Computed values

crystal  functional  anisotropic HFCC b of ¹³C at C1 [MHz]
NV⁻ in (+1.5, +1.5, +1.5)%-strained diamond  r²SCAN hyperfine tensor  28.7